r2SCAN predicts that YCo5P3 (Pnma) has a single-crystal elastic constant C44 of 122 GPa, a single-crystal elastic constant C55 of 115 GPa and a single-crystal elastic constant C66 of 132 GPa.
r2SCAN+rVV10 gives Ba2SrSnS4 (Imma) a single-crystal elastic constant C11 of 87.6 GPa, a single-crystal elastic constant C12 of 48.8 GPa, a single-crystal elastic constant C13 of 18.4 GPa, a single-crystal elastic constant C22 of 86.4 GPa, a single-crystal elastic constant C23 of 18.9 GPa and a single-crystal elastic constant C33 of 118 GPa.
r2SCAN gives La2AlSn2 (C2/m) a single-crystal elastic constant C11 of 111 GPa, a single-crystal elastic constant C12 of 23.9 GPa, a single-crystal elastic constant C13 of 26.0 GPa, a single-crystal elastic constant C22 of 115 GPa, a single-crystal elastic constant C23 of 52.9 GPa and a single-crystal elastic constant C33 of 99.7 GPa.
r2SCAN gives Y5RuZn4 (P4/mmm) a single-crystal elastic constant C11 of 119 GPa, a single-crystal elastic constant C12 of 53.5 GPa, a single-crystal elastic constant C13 of 53.0 GPa, a single-crystal elastic constant C33 of 99.2 GPa, a single-crystal elastic constant C44 of 44.8 GPa and a single-crystal elastic constant C66 of 44.3 GPa.
r2SCAN+U gives Ag3Mn(PO4)2 (P-1) a single-crystal elastic constant C11 of 151 GPa, a single-crystal elastic constant C12 of 74.2 GPa, a single-crystal elastic constant C13 of 83.1 GPa, a single-crystal elastic constant C22 of 126 GPa, a single-crystal elastic constant C23 of 75.7 GPa and a single-crystal elastic constant C33 of 123 GPa.
r2SCAN gives Ba2ZnSn (Fm-3m) a single-crystal elastic constant C11 of 47.7 GPa, a single-crystal elastic constant C12 of 16.1 GPa and a single-crystal elastic constant C44 of 20.8 GPa.
r2SCAN predicts that BaAg2Ta2O7 (I4/mmm) has a single-crystal elastic constant C11 of 323 GPa, a single-crystal elastic constant C12 of 121 GPa, a single-crystal elastic constant C13 of 101 GPa, a single-crystal elastic constant C33 of 196 GPa, a single-crystal elastic constant C44 of 39.5 GPa and a single-crystal elastic constant C66 of 82.8 GPa.
r2SCAN predicts that HfVZn4 (F-43m) has a single-crystal elastic constant C11 of 222 GPa, a single-crystal elastic constant C12 of 70.3 GPa and a single-crystal elastic constant C44 of 75.4 GPa.
r2SCAN+rVV10 gives C10H14B2Cl4MnN2O4 (P-1) a single-crystal elastic constant C11 of 29.3 GPa, a single-crystal elastic constant C12 of 14.6 GPa, a single-crystal elastic constant C13 of 12.8 GPa, a single-crystal elastic constant C22 of 42.9 GPa, a single-crystal elastic constant C23 of 31.5 GPa and a single-crystal elastic constant C33 of 53.7 GPa.
r2SCAN predicts that YMg2Ni2 (I4/mmm) has a single-crystal elastic constant C11 of 99.9 GPa, a single-crystal elastic constant C12 of 65.9 GPa, a single-crystal elastic constant C13 of 59.1 GPa, a single-crystal elastic constant C33 of 126 GPa, a single-crystal elastic constant C44 of 15.7 GPa and a single-crystal elastic constant C66 of 38.0 GPa.
r2SCAN predicts that Zr3CoAl3Sn2 (P-62m) has a single-crystal elastic constant C11 of 174 GPa, a single-crystal elastic constant C12 of 81.8 GPa, a single-crystal elastic constant C13 of 71.0 GPa, a single-crystal elastic constant C33 of 202 GPa and a single-crystal elastic constant C44 of 88.5 GPa.
r2SCAN gives GdCuO2 (R-3m) a single-crystal elastic constant C11 of 182 GPa, a single-crystal elastic constant C12 of 68.8 GPa, a single-crystal elastic constant C13 of 91.8 GPa, a single-crystal elastic constant C33 of 265 GPa, a single-crystal elastic constant C44 of 12.6 GPa and a single-crystal elastic constant C14 of -2.2 GPa.
r2SCAN predicts that Mg5Pt4Ag (P4/mmm) has a single-crystal elastic constant C11 of 196 GPa, a single-crystal elastic constant C12 of 64.0 GPa, a single-crystal elastic constant C13 of 96.8 GPa, a single-crystal elastic constant C33 of 127 GPa, a single-crystal elastic constant C44 of 75.0 GPa and a single-crystal elastic constant C66 of 58.4 GPa.
r2SCAN gives Sr2NiPdGa4 (Amm2) a single-crystal elastic constant C11 of 102 GPa, a single-crystal elastic constant C12 of 59.6 GPa, a single-crystal elastic constant C13 of 35.0 GPa, a single-crystal elastic constant C22 of 128 GPa, a single-crystal elastic constant C23 of 33.0 GPa and a single-crystal elastic constant C33 of 81.0 GPa.
r2SCAN predicts that Ti2InN (R-3m) has a single-crystal elastic constant C11 of 253 GPa, a single-crystal elastic constant C12 of 51.1 GPa, a single-crystal elastic constant C13 of 109 GPa, a single-crystal elastic constant C33 of 258 GPa, a single-crystal elastic constant C44 of 79.6 GPa and a single-crystal elastic constant C14 of 23.2 GPa.
r2SCAN gives La2Mg4FeCu (Amm2) a single-crystal elastic constant C11 of 70.6 GPa, a single-crystal elastic constant C12 of 43.7 GPa, a single-crystal elastic constant C13 of 22.8 GPa, a single-crystal elastic constant C22 of 61.0 GPa, a single-crystal elastic constant C23 of 34.2 GPa and a single-crystal elastic constant C33 of 79.6 GPa.